Task: estimate the r2SCAN, on the structure from B3LYP, of the electrons alone, at long wavelengths result for Li2Ti3Pd2AuInAl2 (space group Imm2).
Answer: r2SCAN refractive index 4.926 and r2SCAN birefringence 0.085